[r2SCAN+rVV10] Sr3GaO [Pm-3m]: modulus of rigidity = 30.6 GPa, Young's modulus (Y) = 74.8 GPa, Poisson's ratio σ = 0.22, mass density = 4.37 g/cm^3, bulk modulus B = 45.1 GPa, Ranganathan–Ostoja-Starzewski anisotropy index = 0.13
[r2SCAN+U+rVV10] Tl2Ni(H2P2O7)2·2H2O [P-1]: energy above the convex hull = 0.0 meV/atom, mass density = 4.06 g/cm^3, SOC-corrected formation energy = -1.736 eV atom⁻¹
[r2SCAN meta-GGA] DyRh4B4 [P42/nmc]: ε2 at 633 nm = 20
[r2SCAN meta-GGA] Zr3C2 [R-3m, No. 166]: formation energy = -0.85 eV atom⁻¹
[r2SCAN meta-GGA] MgCd4O5 [I-4, No. 82]: elastic stiffness C11 = 132 GPa, elastic stiffness C12 = 94.2 GPa, elastic stiffness C13 = 105 GPa, elastic stiffness C33 = 125 GPa, elastic stiffness C44 = 36.7 GPa, elastic stiffness C66 = 27.4 GPa
[a search for surface states (r2SCAN+rVV10)] rocksalt CaPo: calculated energy depth to which empty surface states extend into the bandgap = 0.00 eV, calculated in-gap extent of occupied surface states above the bulk VBM = 0.00 eV, calculated portion of the bandgap spanned by surface states = 0.00 eV
[r2SCAN meta-GGA] V2RuC [P63/mmc, No. 194]: compression modulus = 273 GPa
[r2SCAN meta-GGA] VW2N3 [R32, No. 155]: phonon-induced electrical resistivity parallel to the basal plane at room temperature = 19.50 μΩ-cm, c-axis resistivity due to electron-phonon scattering at room temperature = 15.45 μΩ-cm, dimensionless electron–phonon coupling λel-ph = 0.746, electronic MFP λe (T = 300 K) = 3.973 nm